Calculated properties

At the r2SCAN+rVV10 shifted to the HSE06 gap level, C32H30N10O4S2 (P-1) shows a n∞ of 1.84, an ε∞ of 3.38, an index of refraction n for 589 nm light of 1.92, a birefringence Δn at long wavelengths of 0.304, a refractive-index anisotropy at 589 nm of 0.376 and an Abbe number of 13. At the r2SCAN+rVV10 shifted to the HSE06 gap level, Cs2MnTiTe4 (Fddd, orthorhombic) shows a n∞ of 2.41, an ε∞ of 5.80, an index of refraction n for 589 nm light of 2.92, a birefringence Δn at long wavelengths of 0.168, a refractive-index anisotropy at 589 nm of 0.662 and a direct optical absorption onset E_onset at 1 μm⁻¹ of 1.90 eV. At the r2SCAN+rVV10 shifted to the HSE06 gap level, MoTeSe (P-6m2, hexagonal) shows a n∞ of 3.85, an ε∞ of 14.8, an index of refraction n for 589 nm light of 4.43, a birefringence Δn at long wavelengths of 0.818, a refractive-index anisotropy at 589 nm of 0.750 and a direct optical absorption onset E_onset at 1 μm⁻¹ of 1.49 eV. At the r2SCAN+rVV10 shifted to the HSE06 gap level, InSnF3 (Cmc21) shows a n∞ of 2.14, an ε∞ of 4.59, an index of refraction n for 589 nm light of 2.32, a birefringence Δn at long wavelengths of 0.225, a refractive-index anisotropy at 589 nm of 0.354 and an Abbe number of 7.3. At the r2SCAN shifted to the HSE06 gap level, Ba3La3Ti4NbO18 (R3m, rhombohedral) shows a n∞ of 2.24, an ε∞ of 5.00, an index of refraction n for 589 nm light of 2.31, a birefringence Δn at long wavelengths of 0.063, a refractive-index anisotropy at 589 nm of 0.070 and an Abbe number of 24. According to r2SCAN+rVV10 shifted to the HSE06 gap, CsMgInCl6 (P312) has a n∞ of 1.65, an ε∞ of 2.71, an index of refraction n for 589 nm light of 1.67, a birefringence Δn at long wavelengths of 0.004, a refractive-index anisotropy at 589 nm of 0.005 and an Abbe number of 41. At the r2SCAN+rVV10 shifted to the HSE06 gap level, PuI2F (R3m, rhombohedral) shows a n∞ of 2.08, an ε∞ of 4.32, an index of refraction n for 589 nm light of 2.17, a birefringence Δn at long wavelengths of 0.041, a refractive-index anisotropy at 589 nm of 0.039 and a direct optical absorption onset E_onset at 1 μm⁻¹ of 2.63 eV. At the r2SCAN+U shifted to the HSE06 gap level, FeSe2O5 (C2/c, monoclinic) shows a n∞ of 1.99, an ε∞ of 3.97, an index of refraction n for 589 nm light of 2.06, a birefringence Δn at long wavelengths of 0.251, a refractive-index anisotropy at 589 nm of 0.287 and an Abbe number of 18. At the r2SCAN shifted to the HSE06 gap level, KGa3 (I-4m2, tetragonal) shows a n∞ of 4.99, an ε∞ of 24.9, an index of refraction n for 589 nm light of 5.26, a birefringence Δn at long wavelengths of 0.583, a refractive-index anisotropy at 589 nm of 1.992 and a direct optical absorption onset E_onset at 1 μm⁻¹ of 0.67 eV. According to r2SCAN+rVV10 shifted to the HSE06 gap, ReSbOF10 (Cmmm, orthorhombic) has a n∞ of 1.58, an ε∞ of 2.51, an index of refraction n for 589 nm light of 1.61, a birefringence Δn at long wavelengths of 0.056, a refractive-index anisotropy at 589 nm of 0.059 and an Abbe number of 37. At the r2SCAN+U shifted to the HSE06 gap level, wolframite nickel(II) tungstate shows a n∞ of 2.28, an ε∞ of 5.19, an index of refraction n for 589 nm light of 2.36, a birefringence Δn at long wavelengths of 0.123, a refractive-index anisotropy at 589 nm of 0.139 and an Abbe number of 21. According to r2SCAN+rVV10 shifted to the HSE06 gap, CsCuPS4 (I4/mcm) has a n∞ of 2.07, an ε∞ of 4.30, an index of refraction n for 589 nm light of 2.20, a birefringence Δn at long wavelengths of 0.353, a refractive-index anisotropy at 589 nm of 0.844 and a direct optical absorption onset E_onset at 1 μm⁻¹ of 2.01 eV.